Computed values

crystalline W3AlN4/a-HfO2 interface, with 7 interfacial O atoms per nm²
functional: r2SCAN with HSE06 band edges
remark: a learned potential made the glass; doubtful
φ_Bp: 3.364 eV

V4AuC3 (space group P6_3/mmc)
functional: r²SCAN
interband ε_2 at 3 eV: 14
interband ε_2 at 5 eV: 10

MnCr2F8 (space group I-42m), at 600 K
functional: r2SCAN+U
cutoff frequency for 50% of the phonon heat transport in 100 nm grains: 93 cm^-1
cutoff frequency for 90% of the phonon heat transport in 100 nm grains: 257 cm^-1

Hg4Mg3Se2Te5 (space group R3m)
functional: PET-OMat-S (machine-learned potential)
B_0: 36 GPa

InGaAs2(001)/CoSi2 interface
functional: r²SCAN
interface energy: 1.83 J/m2

SrCoSi2 (space group R-3m)
functional: r²SCAN
modulus of elasticity in shear: 54.0 GPa
E-modulus: 135 GPa
Poisson's ratio σ: 0.25
crystal density: 4.50 g/cm³
K: 86.6 GPa
universal anisotropy factor A_U: 1.3

CsSrMn2Br8 (space group P-3)
functional: r2SCAN+U+rVV10
net magnetic moment μ: 0.75 μB/atom

film of cubic SrTl(100) on trigonal BaSb2O6(10-11)
functional: r2SCAN+rVV10
shortest film–substrate distance: 2.30 angstrom
interface dipole barrier: -0.855 eV

m-MgB12C2
functional: r²SCAN
B 2p electron count per atom (filled states): 2.4
C 2p electron count per atom (filled states): 3.4
mean energy of the filled carbon 2p states measured from the valence band edge: -3.62 eV

SrSn (space group Pnma)
functional: r²SCAN
reflectivity at 450 nm: 43 %
reflectivity at 550 nm: 46 %
reflectivity at 633 nm: 48 %
reflectivity at 650 nm: 47 %

film of hexagonal NbN(10-10) on cubic CaS(100)
functional: r2SCAN+rVV10
remark: this method failed a lab check: work of separation
ideal work of separation: 0.413 J/m2

FeCr2SeS3 (space group Imm2)
functional: r2SCAN shifted to the HSE06 gap
refractive index n along [100] at λ = 589 nm: 3.18
refractive index n along [010] at λ = 589 nm: 3.39
c-axis refractive index at 589 nm: 3.42